r2SCAN run on Pb2LuAl3O8 (Pn-3m, cubic) finished: E above hull = 54 meV atom⁻¹, energy of cohesion = 5.89 eV/atom, mass per unit volume = 6.38 g/cm^3, E_form (SOC) = -2.742 eV/atom